First-principles data

r2SCAN meta-GGA predicts that Sr₂ZnTeS₅ [Cmc2₁, No. 36] has an electron density-of-states effective mass of 1.1 m₀, an effective density of states in the conduction band at room temperature of 2.8e+19 cm^-3, an energy offset of the second conduction band from the first of 0.42 eV, an effective mass (holes) of 0.48 m₀, a m_h* (DOS) of 0.74 m₀ and a hole effective density of states (Nv) at room temperature of 1.6e+19 cm^-3.
r2SCAN+U predicts that Ba₂MnUO₆ [Fm3̄m, No. 225] has an electron density-of-states effective mass of 35 m₀, an effective density of states in the conduction band at room temperature of 5.2e+21 cm^-3, a ΔE to next CB (same spin) of 0.76 eV, an energy separation to the opposite-spin conduction band minimum of 0.21 eV, an effective mass (holes) of 3.2 m₀ and a m_h* (DOS) of 11 m₀.
r2SCAN meta-GGA predicts that UH₂Te [Pmmn, No. 59] has an electron density-of-states effective mass of 6.7 m₀, an effective density of states in the conduction band at room temperature of 4.3e+20 cm^-3, a ΔE to next CB (same spin) of 0.07 eV, an effective mass (holes) of 0.45 m₀, a m_h* (DOS) of 0.51 m₀ and a hole effective density of states (Nv) at room temperature of 9.2e+18 cm^-3.
r2SCAN meta-GGA gives K2LiGaF6 [Fm-3m] an electron density-of-states effective mass of 0.67 m₀, an effective density of states in the conduction band at room temperature of 1.4e+19 cm^-3, an energy offset of the second conduction band from the first of 3.46 eV, an effective mass (holes) of 4.3 m₀, a m_h* (DOS) of 15 m₀ and a hole effective density of states (Nv) at room temperature of 1.4e+21 cm^-3.
r2SCAN+U gives TlBe₂CrF₈ [R3̄, No. 148] an electron density-of-states effective mass of 22 m₀, an effective density of states in the conduction band at room temperature of 2.6e+21 cm^-3, a ΔE to next CB (same spin) of 0.00 eV, an energy separation to the opposite-spin conduction band minimum of 0.84 eV, an effective mass (holes) of 4.5 m₀ and a m_h* (DOS) of 10 m₀.
r2SCAN+rVV10 predicts that Rb₂NaGaAs₂ [Ibam, No. 72] has an electron density-of-states effective mass of 0.15 m₀, an effective density of states in the conduction band at room temperature of 1.5e+18 cm^-3, an energy offset of the second conduction band from the first of 0.39 eV, an effective mass (holes) of 1.4 m₀, a m_h* (DOS) of 3.7 m₀ and a hole effective density of states (Nv) at room temperature of 1.8e+20 cm^-3.
r2SCAN meta-GGA predicts that Ca₇CoN₆ [Pbcn, No. 60] has an electron density-of-states effective mass of 4.9 m₀, an effective density of states in the conduction band at room temperature of 2.7e+20 cm^-3, a ΔE to next CB (same spin) of 0.00 eV, an effective mass (holes) of 8.9 m₀, a m_h* (DOS) of 11 m₀ and a hole effective density of states (Nv) at room temperature of 9.3e+20 cm^-3.
r2SCAN+rVV10 gives RbKSnS3 [P-1] an electron density-of-states effective mass of 0.48 m₀, an effective density of states in the conduction band at room temperature of 8.3e+18 cm^-3, an energy offset of the second conduction band from the first of 0.33 eV, an effective mass (holes) of 3.1 m₀, a m_h* (DOS) of 7.2 m₀ and a hole effective density of states (Nv) at room temperature of 4.8e+20 cm^-3.
r2SCAN+U predicts that NiCo2Ti3(PO4)6 [R3] has an electron density-of-states effective mass of 10 m₀, an effective density of states in the conduction band at room temperature of 8.4e+20 cm^-3, a ΔE to next CB (same spin) of 0.11 eV, an energy separation to the opposite-spin conduction band minimum of 0.00 eV, a m_h* (DOS) of 16 m₀ and a hole effective density of states (Nv) at room temperature of 1.5e+21 cm^-3.
r2SCAN+rVV10 predicts that C8H18MnN16O6 [P-1] has an electron density-of-states effective mass of 8.5 m₀, an effective density of states in the conduction band at room temperature of 6.2e+20 cm^-3, a ΔE to next CB (same spin) of 0.00 eV, an energy separation to the opposite-spin conduction band minimum of 0.01 eV, a m_h* (DOS) of 10 m₀ and a hole effective density of states (Nv) at room temperature of 8.2e+20 cm^-3.
r2SCAN+rVV10 predicts that (NH₄)₂CuF₄·2H₂O [C2/c, No. 15] has an electron density-of-states effective mass of 22 m₀, an effective density of states in the conduction band at room temperature of 2.6e+21 cm^-3, a ΔE to next CB (same spin) of 0.00 eV, an effective mass (holes) of 22 m₀, a m_h* (DOS) of 17 m₀ and a hole effective density of states (Nv) at room temperature of 1.8e+21 cm^-3.
r2SCAN+rVV10 predicts that CdAl₄S₇ [Pmn2₁, No. 31] has an electron density-of-states effective mass of 0.46 m₀, an effective density of states in the conduction band at room temperature of 7.9e+18 cm^-3, an energy offset of the second conduction band from the first of 0.36 eV, an effective mass (holes) of 4.7 m₀, a m_h* (DOS) of 10 m₀ and a hole effective density of states (Nv) at room temperature of 8e+20 cm^-3.
r2SCAN meta-GGA gives CoAsTe [Pbca, No. 61] an electron density-of-states effective mass of 1.5 m₀, an effective density of states in the conduction band at room temperature of 4.6e+19 cm^-3, an energy offset of the second conduction band from the first of 0.02 eV, an effective mass (holes) of 0.58 m₀, a m_h* (DOS) of 1.7 m₀ and a hole effective density of states (Nv) at room temperature of 5.5e+19 cm^-3.
r2SCAN+rVV10 gives C₁₇H₁₂F₁₂N₁₂ [I4̄, No. 82] an electron density-of-states effective mass of 17 m₀, an effective density of states in the conduction band at room temperature of 1.8e+21 cm^-3, an energy offset of the second conduction band from the first of 0.14 eV, an effective mass (holes) of 32 m₀, a m_h* (DOS) of 16 m₀ and a hole effective density of states (Nv) at room temperature of 1.6e+21 cm^-3.
r2SCAN+U predicts that SrBiFeTiO6 [R3] has an electron density-of-states effective mass of 11 m₀, an effective density of states in the conduction band at room temperature of 9.4e+20 cm^-3, a ΔE to next CB (same spin) of 0.00 eV, an effective mass (holes) of 3.9 m₀, a m_h* (DOS) of 8.5 m₀ and a hole effective density of states (Nv) at room temperature of 6.2e+20 cm^-3.
r2SCAN+rVV10 predicts that SrSnOTe [Pbcm, No. 57] has an electron density-of-states effective mass of 0.59 m₀, an effective density of states in the conduction band at room temperature of 1.1e+19 cm^-3, an energy offset of the second conduction band from the first of 0.67 eV, an effective mass (holes) of 2.2 m₀, a m_h* (DOS) of 3.5 m₀ and a hole effective density of states (Nv) at room temperature of 1.6e+20 cm^-3.
r2SCAN+U predicts that Ba₃U₂O₇ [C2, No. 5] has an electron density-of-states effective mass of 0.91 m₀, an effective density of states in the conduction band at room temperature of 2.2e+19 cm^-3, a ΔE to next CB (same spin) of 0.01 eV, an energy separation to the opposite-spin conduction band minimum of 0.02 eV, an effective mass (holes) of 2.8 m₀ and a m_h* (DOS) of 2.4 m₀.
r2SCAN+rVV10 gives K4AuBr3 [Cmmm] an electron density-of-states effective mass of 0.87 m₀, an effective density of states in the conduction band at room temperature of 2e+19 cm^-3, an energy offset of the second conduction band from the first of 1.03 eV, an effective mass (holes) of 2.6 m₀, a m_h* (DOS) of 4.1 m₀ and a hole effective density of states (Nv) at room temperature of 2.1e+20 cm^-3.
r2SCAN+rVV10 gives C₈H₈ClNO₆ [P1̄, No. 2] an electron density-of-states effective mass of 4.2 m₀, an effective density of states in the conduction band at room temperature of 2.1e+20 cm^-3, an energy offset of the second conduction band from the first of 0.04 eV, an effective mass (holes) of 5.9 m₀, a m_h* (DOS) of 6.8 m₀ and a hole effective density of states (Nv) at room temperature of 4.5e+20 cm^-3.
r2SCAN meta-GGA predicts that Sr₃Pb(CO₃)₄ [R32, No. 155] has an electron density-of-states effective mass of 16 m₀, an effective density of states in the conduction band at room temperature of 1.6e+21 cm^-3, an energy offset of the second conduction band from the first of 0.04 eV, an effective mass (holes) of 4.4 m₀, a m_h* (DOS) of 3.9 m₀ and a hole effective density of states (Nv) at room temperature of 1.9e+20 cm^-3.
r2SCAN+U predicts that V₃P₆O₂₀ [C222₁, No. 20] has an electron density-of-states effective mass of 14 m₀, an effective density of states in the conduction band at room temperature of 1.4e+21 cm^-3, a ΔE to next CB (same spin) of 0.00 eV, an energy separation to the opposite-spin conduction band minimum of 0.91 eV, an effective mass (holes) of 22 m₀ and a m_h* (DOS) of 8.5 m₀.
r2SCAN meta-GGA gives C-type gallium metaphosphate an electron density-of-states effective mass of 0.54 m₀, an effective density of states in the conduction band at room temperature of 9.9e+18 cm^-3, an energy offset of the second conduction band from the first of 1.08 eV, an effective mass (holes) of 9.4 m₀, a m_h* (DOS) of 7.4 m₀ and a hole effective density of states (Nv) at room temperature of 5.1e+20 cm^-3.
r2SCAN+rVV10 gives BaCa2MgSe4 [Cmcm] an electron density-of-states effective mass of 0.48 m₀, an effective density of states in the conduction band at room temperature of 8.3e+18 cm^-3, an energy offset of the second conduction band from the first of 0.28 eV, an effective mass (holes) of 0.80 m₀, a m_h* (DOS) of 1.1 m₀ and a hole effective density of states (Nv) at room temperature of 2.9e+19 cm^-3.
r2SCAN+U gives CoMnSeO₆ [C2/c, No. 15] an electron density-of-states effective mass of 0.74 m₀, an effective density of states in the conduction band at room temperature of 1.6e+19 cm^-3, a ΔE to next CB (same spin) of 0.77 eV, an energy separation to the opposite-spin conduction band minimum of 1.76 eV, an effective mass (holes) of 3.3 m₀ and a m_h* (DOS) of 3.6 m₀.